Simulation summary

| Crystal | Space group | System | Functional | Remark | Formation energy from the elements [eV per atom] | observed |
|---|---|---|---|---|---|---|
| K2Li2TiSe4 | C222 | - | HSE06 | - | -1.4 | - |
| Ga8WO12Se2 | Pm | - | HSE06+D3 | - | -1.8 | - |
| RbIO3 | Pmn21 | - | r2SCAN | - | -1.0 | - |
| GaSbO3 | R-3 | - | rev-vdW-DF2 | - | -1.6 | - |
| Ru3Ge2 | P2/m | - | r2SCAN | - | -0.1 | - |
| LaRh2Al2 | I4/mmm | - | r2SCAN | - | -0.9 | - |
| pyrite-type NiAs2 | Pa-3 | - | r2SCAN | - | -0.3 | - |
| K2Sm2NpSe6 | C2/m | - | r2SCAN+rVV10 | - | -1.9 | - |
| Fe3Co2Ga | C2/m | - | r2SCAN | - | -0.1 | - |
| V2NiIr9 | P4/mmm | - | r2SCAN | - | -0.3 | - |
| RbAgHgS2 | I-4m2 | - | PET-OMAD-S (machine-learned potential) | - | -0.5 | - |
| MgMo2O4 | Fd-3m | - | LDA | doubtful: it includes the strain energy of another functional's geometry | -2.2 | - |
| Al4BNSb4 | R3m | - | r2SCAN | - | 0.0 | - |
| PrSbO4 | P21/c | - | r2SCAN | - | -2.5 | - |
| SrGe2P2 | R-3m | - | mBEEF | doubtful: it includes the strain energy of another functional's geometry | -0.4 | - |
| Zr2AuC | R-3m | - | MACE-MPA-0 (machine-learned potential) | - | -0.7 | - |
| MgP4O8 | P-1 | - | r2SCAN | - | -1.6 | - |
| KEu(CO3)2 | C2/c | - | r2SCAN | - | -2.1 | - |
| Nb3Si | Cmcm | nonmagnetic calculation | r2SCAN | - | -0.4 | - |
| WRu3O8 | Immm | - | HSE06 | doubtful: it includes the strain energy of another functional's geometry | -1.3 | - |
| marcasite-type NaO2 | - | - | r2SCAN | - | -0.9 | NaO2 (Fm-3m): formation enthalpy -62.2 kcal/mol (298 K) |
| KGdPo2 | P63/mmc | - | SCAN+rVV10 | - | -1.2 | - |
| MgLuAu2Zn2 | P-3m1 | - | PBEsol | - | -0.5 | - |
| YNi2Al | P63/mmc | - | r2SCAN | - | -0.6 | - |
| C11H12Cl4CuN2 | C2/c | - | r2SCAN+rVV10 | - | -0.2 | - |
| La4Pt2SiGe5 | Fmm2 | - | r2SCAN | - | -1.0 | - |
| Ga2SnVO4 | P-1 | - | r2SCAN+U+rVV10 | - | -1.9 | - |
| Zr4BiAs2P | P-6m2 | - | r2SCAN | - | -1.2 | - |
| C12H14N2O6P2Zn | P-1 | - | r2SCAN+rVV10 | - | -0.6 | - |
| spinel CdCr2Se4 | Fd-3m | - | r2SCAN | - | -0.8 | - |
| Cs3BaPb2Po(CO3)2F3 | P3m1 | - | r2SCAN | - | -2.1 | - |
| K2TlAuCl6 | P-1 | - | r2SCAN+rVV10 | - | -1.4 | - |